According to r2SCAN+U, CsCr<sub>2</sub>F<sub>6</sub> in #12 has a total magnetic moment of 7.00 μB/formula unit.
According to r2SCAN+rVV10, Na2Mn3S4 in Cm has a total magnetic moment of 5.00 μB/formula unit.
At the r2SCAN level, BiSc<sub>4</sub>Te<sub>3</sub> in #139 shows a total magnetic moment of 0.00 μB/formula unit.
At the LAK level, HfV3O8 in Pm (remark: another spin order may be lower) shows a total magnetic moment of 3.0 μB/formula unit.
According to PBE, NiFe in #166 has a total magnetic moment of 3.09 μB/formula unit.
According to r2SCAN, K2C2O5 in C2 has a total magnetic moment of 0.00 μB/formula unit.
According to HSEsol, CuPSe in #62 has a total magnetic moment of 0.00 μB/formula unit.
At the r2SCAN+rVV10 level, PaO2F in P21/c shows a total magnetic moment of 0.00 μB/formula unit.
At the r2SCAN level, Pd8Cu3 in C2/m shows a total magnetic moment of 1.37 μB/formula unit.
According to r2SCAN, KV6O15F in Amm2 has a total magnetic moment of 0.00 μB/formula unit.
According to MGGAC, MoFe<sub>2</sub>Al in #225 (remark: not the ground state; doubtful) has a total magnetic moment of 3.14 μB/formula unit.
According to r2SCAN, RbNbO3 in I4/mmm has a total magnetic moment of 0.00 μB/formula unit.
At the r2SCAN level, ReBe2 in P63/mmc shows a total magnetic moment of 0.00 μB/formula unit.
At the r2SCAN+U level, CoSiF<sub>6</sub> (cobalt(II) hexafluorosilicate) in #148 (remark: the magnetic order is undecided) shows a total magnetic moment of 0.00 μB/formula unit.
According to PBEsol, MnCo<sub>2</sub>Al<sub>3</sub> in #139 (remark: another spin order may be lower) has a total magnetic moment of 1.54 μB/formula unit.
At the r2SCAN level, kappa-Hf<sub>9</sub>W<sub>4</sub>Co shows a total magnetic moment of 0.00 μB/formula unit.
According to r2SCAN+rVV10, Ba2CuTeO6 in I4/mmm, tetragonal has a total magnetic moment of 0.00 μB/formula unit.
At the r2SCAN level, V<sub>2</sub>PdAu<sub>5</sub> in #139 (remark: another spin order may be lower) shows a total magnetic moment of 6.62 μB/formula unit.
At the r2SCAN level, NbMoC<sub>2</sub> in #194 shows a total magnetic moment of 0.00 μB/formula unit.
According to LDA, CdCuVO4 in Cm has a total magnetic moment of 0.00 μB/formula unit.
At the r2SCAN+rVV10 level, CdAl<sub>2</sub>SnAs<sub>4</sub> in #121 shows a total magnetic moment of 0.00 μB/formula unit.
According to r2SCAN, Ca<sub>2</sub>RhIrO<sub>6</sub> in #12 has a total magnetic moment of 0.00 μB/formula unit.
At the r2SCAN level, KAl(CN<sub>2</sub>)<sub>2</sub> in #122 shows a total magnetic moment of 0.00 μB/formula unit.
According to r2SCAN, La5Ga2Te in I4/mcm has a total magnetic moment of 1.27 μB/formula unit.
According to LDA, KTiF<sub>2</sub>Cl<sub>2</sub> in #123 (remark: another spin order may be lower) has a total magnetic moment of 1.00 μB/formula unit.
At the r2SCAN+rVV10 level, InNbF8 in P1 shows a total magnetic moment of 0.00 μB/formula unit.
At the HSE06 level, Ta<sub>3</sub>Fe<sub>3</sub>Ni<sub>3</sub>AlGa<sub>2</sub> in #44 (remark: another spin order may be lower) shows a total magnetic moment of 6.0 μB/formula unit.
At the r2SCAN+rVV10 level, W2MoTe6 in Cm shows a total magnetic moment of 0.00 μB/formula unit.
According to r2SCAN, Sc<sub>12</sub>Co<sub>5</sub>In in #71 has a total magnetic moment of 0.02 μB/formula unit.
At the r2SCAN level, hexagonal nickel(II) sulfide shows a total magnetic moment of 0.00 μB/formula unit.
At the PBE level, CsMnAs<sub>2</sub>Te<sub>7</sub> in #5 (remark: another spin order may be lower) shows a total magnetic moment of 2.76 μB/formula unit.
According to r2SCAN, GdRe<sub>4</sub>GeSi in #10 has a total magnetic moment of 0.00 μB/formula unit.